Simulation summary

## tetragonal Na2CuSiO4 in No. 84
r2SCAN+U results
magnetic moment per atom: 0.12 Bohr magnetons per atom

## Sc3CoIn2 in P4/mmm, -2.4% biaxial strain in the (110) plane
DFT (LDA) results
magnetic moment per atom: 0.00 Bohr magnetons per atom